Sn₃VBr₈ [No. 166] was studied in r2SCAN+U+rVV10, where its m_e* equals 0.67 mₑ.